Computed values

compound, symmetry, functional, Cv (T = 50 K) [J/(mol K)], Cv (T = 100 K) [J/(mol K)], Cv (T = 200 K) [J/(mol K)], Cv (T = 298 K) [J/(mol K)], Cv (T = 600 K) [J/(mol K)], Cv (T = 1000 K) [J/(mol K)], observed
Ba3LaInSe6, R-3c, r²SCAN+rVV10, 135, 221, 260, 267, 273, 274, -
BaSe2O5, P2_1/c, r2SCAN meta-GGA, 48.0, 89.6, 133.6, 157.6, 184.8, 193.6, -
VSe, P6_3/mmc, r2SCAN meta-GGA, 11.0, 29.8, 43.2, 46.8, 49.0, 49.6, -
ZrCuGe2, P4/nmm, r2SCAN meta-GGA, 24.8, 63.6, 88.0, 94.4, 98.4, 99.2, -
LaYZn2As2O2, P4mm, r2SCAN meta-GGA, 53.6, 112.8, 162.4, 180.0, 194.4, 197.6, -
ZrNi4Sn, F-43m, r2SCAN meta-GGA, 43.8, 94.2, 130.8, 140.4, 147.0, 148.8, -
marcasite-type NiSe2, -, r2SCAN meta-GGA, 20.4, 48.9, 66.6, 70.8, 73.8, 74.4, "NiSe2 (pyrite, Pa-3): heat capacity = 18.04 cal/(mol K) (powder, 298.15 K, calorimetry)"
NaSr3PdO6, R-3c, r2SCAN meta-GGA, 38, 108, 194, 230, 262, 270, -
Ba2ZnAs2, Cmc2_1, r²SCAN+rVV10, 59.5, 99.0, 117.0, 121.0, 124.0, 124.5, -
Bi2In2Te5, P-3m1, r²SCAN+rVV10, 144.0, 197.1, 216.9, 221.4, 223.2, 224.1, -
BaSrGaGeN, P21/m, r²SCAN+rVV10, 44.5, 81.5, 107.0, 115.0, 122.0, 123.5, -
Ag2ZnSiO4, I-4, r2SCAN meta-GGA, 51.2, 85.6, 128.8, 152.8, 183.2, 192.8, -
Cs2Th(NO3)6, P2_1/c, r2SCAN meta-GGA, 151, 270, 362, 427, 556, 621, -
BaTm2O4, Pnma, r2SCAN meta-GGA, 32.2, 73.5, 125.3, 147.7, 166.6, 171.5, -
Ca2Pt2Ga, C2/c, r2SCAN meta-GGA, 47.0, 90.0, 114.0, 119.5, 123.5, 124.5, -
BaGaF5, P2_12_12_1, r2SCAN meta-GGA, 35.7, 79.1, 128.1, 149.1, 167.3, 172.2, -
NaPrTe2, Fd-3m, r²SCAN+rVV10, 51.6, 82.4, 94.8, 97.6, 99.2, 99.6, -
ordered Cd0.8Zn0.2O, R3m, r2SCAN meta-GGA, 13.4, 22.6, 35.8, 42.0, 47.6, 49.0, -
Bi2Sn2Te5, P-3m1, r²SCAN+rVV10, 144.9, 198.9, 217.8, 221.4, 224.1, 224.1, -
C2H12F6N2Si, Pnnm, r²SCAN+rVV10, 60, 122, 202, 253, 361, 439, -
MnOF, C2/m, r²SCAN+U, 6.6, 23.4, 47.1, 58.5, 69.9, 72.9, -
BiNiO(AsO4), P-1, r²SCAN+U, 28.0, 68.8, 122.4, 151.2, 183.2, 193.6, -
MgGaAlTe2Se2, P1, r²SCAN+rVV10, 61.6, 109.9, 149.8, 162.4, 171.5, 173.6, -
BaMn2Bi2, I4/mmm, r²SCAN+rVV10, 67.5, 102.0, 118.0, 121.5, 124.0, 124.5, -